Calculated properties

hexagonal InAlO3 (P63/mmc, no. 194) by QSGW with the vertex -> band gap by QSGW with the vertex 5.57 eV, least direct gap by QSGW with the vertex 6.02 eV
monoclinic Mg16Hf7MoO32(01-1) (C2/m, no. 12) by r²SCAN -> surface energy 1.30 J/m²
magnesite (MgCO3) (R-3c), Sc on Mg's site by HSE06 -> transition level above valence band (+1/0) 5.72 eV, transition level below conduction band (+1/0) 1.44 eV, transition level above valence band (0/-1) 5.92 eV, transition level below conduction band (0/-1) 1.24 eV, transition level above valence band (-1/-2) 7.03 eV, transition level below conduction band (-1/-2) 0.13 eV
monoclinic Ca6As2PI3 (C2/m, no. 12) by r2SCAN+rVV10 -> electrons per atom (filled shells, As 4s) 1.8, band centre from the valence band top (filled shells, As 4s) -8.96 eV, electrons per atom (filled shells, As 4p) 5.0, band centre from the valence band top (filled shells, As 4p) -0.74 eV, electrons per atom (filled shells, P 3p) 5.0, band centre from the valence band top (filled shells, P 3p) -0.90 eV
monoclinic bismuth scandium oxide (C2/c, no. 15), substitutional F impurity at the O site (F_O), site 8f at 0.15 0.03 0.83 by r2SCAN with HSE06 band edges -> zero phonon line (hole capture at charge 0) 3.49 eV, relaxation energy (hole capture at charge 0) 1.72 eV, mean phonon energy (hole capture at charge 0) 29 meV, lower bound on the Huang Rhys factor (hole capture at charge 0) 60.3, classical barrier to nonradiative capture (hole capture at charge 0) 0.45 eV, emission peak if radiative (hole capture at charge 0) 1.77 eV
hexagonal zirconium disulphide (P63mc, no. 186) by r2SCAN + spin-orbit coupling (remark: The undoped crystal's own electrons and holes change the coefficient by 10 μV/K or more up to 10¹⁸ per cm³ at 900 K, and the second set's often at heavier doping and lower temperature too. Those values hang on the gap, and on giving electrons and holes the same relaxation time. r2SCAN usually makes a gap too narrow. HSE06 gives these bands a gap of 1.77 eV) -> undoped Seebeck coefficient (a, 600 K) -748 μV/K, undoped Seebeck coefficient (a, 900 K) -458 μV/K, undoped Seebeck coefficient (c, 600 K) 1153 μV/K, undoped Seebeck coefficient (c, 900 K) 810 μV/K
orthorhombic Ba2SmInSe5 (Cmc21, no. 36) by r2SCAN+rVV10 and r2SCAN -> largest shear thickness coupling k2 1.0 %, largest clamped film e31f 0.27 C/m², largest harvesting figure 0.63 GPa
orthorhombic Ag2CrTe4(101) (Imma, no. 74), terminated by half a plane of Cr over Ag by r2SCAN+rVV10 -> surface energy 0.54 J/m²